First-principles data

Sb1 Se4 V1 (space group P2/m, #10), sheet, 2-layer stack | LDA (remark: doubtful) | cleavage energy 0.27 J/m²
Ba1 P2 Zn1 (space group P21/m, #11) | r²SCAN+rVV10 | density 4.81 g/cm³ | energy above competing phases 86 meV/atom | cohesive energy 3.58 eV/atom | states at Fermi level 0.07 per eV per atom
Pt2 Y1 (space group Fd-3m, #227) | LDA | Poisson's ratio (Hill average) 0.299 | longitudinal speed of sound in a polycrystal 4.647 km/s | transverse speed of sound in a polycrystal 2.490 km/s | elastic Debye temperature 316.2 K
As2 Ca1 Cd2 (space group P-3m1, #164) | r2SCAN | static permittivity 21.7